According to r2SCAN, Ga₂ZnPt₃ (P4/mmm) has a unit cell volume of 87.70 Å³ and a number of formula units Z of 1. According to r2SCAN, BeCdGe2P4 (I-4) has a conventional cell volume of 318.2 Å³ and a number of atoms in the cell of 16. According to PET-OMAD-S (machine-learned potential), Cd₃Sn₂STe₄ (R3m) has a volume of the unit cell (hexagonal axes, Z = 3) of 1036 Å³ and a volume per atom of 34.53 Å³. At the r2SCAN-L level, ZnNi₂Sc₃ (P4/mmm) shows a cell volume V of 99.45 Å³ and a number of atoms in the cell of 6.